First-principles data

Within r2SCAN shifted to the HSE06 gap, LiV3O8 (P21/m) is found to have a direct absorption onset at α = 1 μm⁻¹ of 3.33 eV, a calculated E_onset − E_g of 0.36 eV, a direct absorption onset at α = 10 μm⁻¹ of 3.35 eV, an optical absorption coefficient for vertical transitions at a wavelength of 589 nm of 0.00 per μm and a η_max of an ideal 0.5 μm thick solar cell (direct transitions only) of 1.8 %.
K2CaMnI6 (R-3) was studied in r2SCAN+U+rVV10 shifted to the HSE06 gap, where its direct absorption onset at α = 1 μm⁻¹ equals 4.32 eV, its calculated E_onset − E_g equals 0.05 eV, its direct absorption onset at α = 10 μm⁻¹ equals 4.53 eV, its optical absorption coefficient for vertical transitions at a wavelength of 589 nm equals 0.00 per μm and its η_max of an ideal 0.5 μm thick solar cell (direct transitions only) equals 0.0 %.